| Crystal | Symmetry | Method | Result |
|---|---|---|---|
| bismuth nickel manganese oxide (Bi<sub>2</sub>NiMnO<sub>6</sub>) | #146 | r2SCAN+U | unit cell volume (hexagonal axes, 30 atoms) 355.5 Å³ |
| RuAlTi<sub>2</sub>N<sub>4</sub> | #187 | r2SCAN+D3(BJ)-ATM | unit cell volume (Z = 1) 76.06 Å³ |
| GaTi<sub>2</sub>N | #166 | AM05 | unit cell volume (hexagonal axes) 152.1 Å³; number of atoms in the cell 12; volume per atom 12.68 Å³ |
| Ir<sub>2</sub>RhZr | #123 | r²SCAN | unit cell volume 61.48 Å³; number of atoms in the cell 4 |